Simulation summary

r2SCAN+rVV10 with HSE06 band edges run on 1L GaTe/NbS2 (remark: this method failed a lab check: a barrier's change between two contacts, against spectra) finished: electron barrier = 1.76 eV, hole barrier = 0.362 eV
r2SCAN+rVV10 with HSE06 band edges run on film of Ta(110) on ZrO2(101) (tetragonal zirconia structure) finished: electron barrier = 1.43 eV
r2SCAN+rVV10 with HSE06 band edges run on film of Au(111) on LaScO3(001) (orthorhombic perovskite type) finished: electron barrier = 3.32 eV
r2SCAN+rVV10 with HSE06 band edges run on Pt2B(0001) [P63/mmc] on Si(100) [Fd-3m], coincidence cell 4 (remark: this method failed a lab check: a barrier's change between two metals on one substrate) finished: electron barrier = 0.707 eV, hole barrier = 0.409 eV
r2SCAN+rVV10 with HSE06 band edges run on Pm-3m HfRu(100) on I222 Ag2BaSnS4(001) (remark: this method failed a lab check: a barrier's change between two metals on one substrate) finished: electron barrier = 0.588 eV, hole barrier = 0.732 eV
r²SCAN run on As_Si at the NiSi(101)/Si(111) interface, areal density 1.95 × 10¹⁴ cm⁻² (remark: a lone dopant may differ; an idealized interface; this method failed its lab check) finished: electron barrier = 0.45 eV, hole barrier = 0.33 eV
r2SCAN+rVV10 with HSE06 band edges run on 1L WSe2/Sc(10-10) (remark: the sheet didn't stay whole; this method failed a lab check: a barrier's change between two contacts, against spectra) finished: electron barrier = 0.830 eV, hole barrier = 0.919 eV
r²SCAN run on Ga substituting for Si at the Pt2Si(001)/Si(001) interface, areal density 1.69 × 10¹⁴ cm⁻² (remark: another sort of site lies lower; an idealized interface; this method failed its lab check) finished: electron barrier = 0.30 eV, hole barrier = 0.48 eV
r2SCAN+rVV10 with HSE06 band edges run on TaC(100) [Fm-3m] on AuBr(001) [P42/ncm] (remark: this method failed a lab check: a barrier's change between two metals on one substrate) finished: electron barrier = 0.66 eV, hole barrier = 1.84 eV
r2SCAN+rVV10 with HSE06 band edges run on Ru(0001) [P63/mmc] on Sr2Si(010) [Pnma] (remark: this method failed a lab check: a barrier's change between two metals on one substrate) finished: electron barrier = -0.125 eV, hole barrier = 0.917 eV
r2SCAN with hybrid band edges run on a-Al0.9Zr0.1O1.13N0.28/GaN heterojunction (remark: a learned potential made the glass; this method failed a lab check: barrier for electrons) finished: electron barrier = 2.04 eV
r2SCAN+rVV10 with HSE06 band edges run on film of Cu3Au(111) on NaF(001) (rock salt type) finished: electron barrier = 4.16 eV
r2SCAN with hybrid band edges run on a-Tb2Ti2O7/GaN heterojunction (remark: a learned potential made the glass; this method failed a lab check: barrier for electrons; 4f levels left out) finished: electron barrier = 0.938 eV
r2SCAN+rVV10 with HSE06 band edges run on SrNbO3(010) [Pnma] on PbTiO3(100) [P4mm] (remark: this method failed a lab check: a barrier's change between two metals on one substrate) finished: electron barrier = 0.293 eV, hole barrier = 2.56 eV
r2SCAN with HSE06 band edges run on TaNi3/Ga2AsP(001) (remark: this method failed its lab check) finished: electron barrier = 1.04 eV, hole barrier = 0.77 eV
r2SCAN with HSE06 band edges run on Hf5Ga3 on 6H-SiC(0001) (remark: this method failed its lab check) finished: electron barrier = 0.76 eV, hole barrier = 2.15 eV
r2SCAN+rVV10 with HSE06 band edges run on In(101) [I4/mmm] on CsBr(110) [Pm-3m] (remark: this method failed a lab check: a barrier's change between two metals on one substrate) finished: electron barrier = 2.55 eV, hole barrier = 3.02 eV
r2SCAN with HSE06 band edges run on ScB12/InAs(001) (remark: this method failed its lab check) finished: electron barrier = -0.71 eV, hole barrier = 0.96 eV
r2SCAN+rVV10 with HSE06 band edges run on Im-3m V(100) on P21/c Ag2SiS3(001) (remark: this method failed a lab check: a barrier's change between two metals on one substrate) finished: electron barrier = 1.01 eV, hole barrier = 1.50 eV
r2SCAN+rVV10 with HSE06 band edges run on TmAu(110) [Pm-3m] on ZrSiO4(110) [I41/amd] (remark: this method failed a lab check: a barrier's change between two metals on one substrate; 4f levels left out) finished: electron barrier = 1.26 eV, hole barrier = 5.23 eV
r2SCAN+rVV10 with HSE06 band edges run on LaBi(100) [Fm-3m] on WS2(0001) [P63/mmc] (remark: this method failed a lab check: a barrier's change between two metals on one substrate) finished: electron barrier = 0.23 eV, hole barrier = 1.27 eV
r2SCAN+rVV10 with HSE06 band edges run on film of Cr(110) on Si2N2O(010) (sinoite type) finished: electron barrier = 3.70 eV
r2SCAN+rVV10 with HSE06 band edges run on Ni3Si(100) [Pm-3m] on ZrGeO4(001) [I41/a] (remark: this method failed a lab check: a barrier's change between two metals on one substrate) finished: electron barrier = 1.34 eV, hole barrier = 4.48 eV
r2SCAN+rVV10 with HSE06 band edges run on Er(0001) [P63/mmc] on Zn2SnO4(101) [Imma] [spinel (111)] (remark: this method failed a lab check: a barrier's change between two metals on one substrate; 4f levels left out) finished: electron barrier = -0.229 eV, hole barrier = 3.04 eV